Compound, Symmetry, Case, Method, 589 nm refractive index with excitonic contributions included
GeHfO4, "Cmmm, orthorhombic", -, HSE06+BSE, 2.076
InAl2N3, Imm2, -0.5% biaxial strain in the (010) plane, HSE06+BSE, 2.401